Simulation summary

formula, symmetry, system, functional, remark, result
Ca2Pt3O8, R-3m, "interstitial Ca, in equilibrium with the phases into which the crystal would decompose", r2SCAN with HSE06 band edges, further charges may be stable, "formation energy (charge +2, Fermi level at VBM) 1.28 eV; formation energy (charge +1, Fermi level at VBM) 3.23 eV; formation energy (charge 0, Fermi level at VBM) 4.33 eV"
tetragonal silver gallium sulfide, -, "Ga vacancy, under the most favorable growth conditions for the defect", r2SCAN with HSE06 band edges, further charges may be stable, "formation energy (charge -3, Fermi level at VBM) 6.08 eV"
La3ZnGaSe7, P63, "Mg on Ga's site, in the growth that favours it most", r2SCAN+rVV10 with HSE06 band edges, further charges may be stable, "formation energy (charge +1, Fermi level at VBM) 2.18 eV; formation energy (charge 0, Fermi level at VBM) 1.73 eV; formation energy (charge -1, Fermi level at VBM) 1.93 eV"
gamma-yttrium disilicate, -, "P on the Si site, under the most favorable growth conditions for the defect", r2SCAN with HSE06 band edges, -, "formation energy (charge +1, Fermi level at VBM) -3.13 eV; formation energy (charge -1, Fermi level at VBM) 7.13 eV; formation energy (charge -2, Fermi level at VBM) 13.87 eV; formation energy (charge -3, Fermi level at VBM) 19.77 eV"
B2CS, "I-42d, no. 122", "S-on-B antisite defect, under the most favorable growth conditions for the defect", r2SCAN with HSE06 band edges, -, "formation energy (charge +3, Fermi level at VBM) 5.96 eV; formation energy (charge +2, Fermi level at VBM) 5.39 eV; formation energy (charge +1, Fermi level at VBM) 5.44 eV; formation energy (charge 0, Fermi level at VBM) 6.41 eV; formation energy (charge -1, Fermi level at VBM) 8.25 eV"
Sb2Te2S, R-3m, "S on Sb's site, in the growth that favours it most", r2SCAN+rVV10 with HSE06 band edges, -, "formation energy (charge +1, Fermi level at VBM) 2.04 eV; formation energy (charge 0, Fermi level at VBM) 1.59 eV; formation energy (charge -1, Fermi level at VBM) 1.59 eV"
CsTeSe3, "P2_1/c, no. 14", "Cs vacancy, under the most favorable growth conditions for the defect", r2SCAN+rVV10 with HSE06 band edges, -, "formation energy (charge 0, Fermi level at VBM) 0.68 eV; formation energy (charge -1, Fermi level at VBM) 0.71 eV"
Ba2GeAs2, "P2_1/c, no. 14", "S on the As site, Wyckoff position 4e (0.24, 0.6, 0.66), at the chemical potential limit most favorable to the defect", r2SCAN+rVV10 with HSE06 band edges, further charges may be stable, "formation energy (charge +1, Fermi level at VBM) 0.78 eV; formation energy (charge -1, Fermi level at VBM) 2.01 eV"
Nb2SiTe4, P21/c, "O on Te's site, site 4e at 0.12 0.73 0.88, in the growth that favours it most", r2SCAN+rVV10 with HSE06 band edges, -, "formation energy (charge 0, Fermi level at VBM) 2.74 eV"
Mg3HgS4, P-43m, "F on S's site, in the growth that favours it most", r2SCAN with HSE06 band edges, -, "formation energy (charge +1, Fermi level at VBM) -0.25 eV; formation energy (charge 0, Fermi level at VBM) 2.30 eV; formation energy (charge -1, Fermi level at VBM) 4.25 eV"
Ru2Ge3, Pbcn, "C on Ge's site, site 8d at 0.07 0.22 0.96, in the growth that favours it most", r2SCAN with HSE06 band edges, -, "formation energy (charge 0, Fermi level at VBM) 2.94 eV; formation energy (charge -2, Fermi level at VBM) 4.74 eV"
Nb2Se9, "P-1, no. 2", "N on the Se site, Wyckoff 2i, x = 0.08, y = 0.84, z = 0.17, growth conditions giving the defect its lowest formation energy", r2SCAN+rVV10 with HSE06 band edges, -, "formation energy (charge +1, Fermi level at VBM) 2.35 eV; formation energy (charge 0, Fermi level at VBM) 2.78 eV; formation energy (charge -1, Fermi level at VBM) 3.82 eV"